Simulation summary

Task: estimate the r2SCAN+rVV10 result for KAlBr$_{6}$ (space group P1).
Answer: mean Bader charge (K) 0.86 e, mean Bader charge (Al) 2.36 e and mean Bader charge (Br) -0.54 e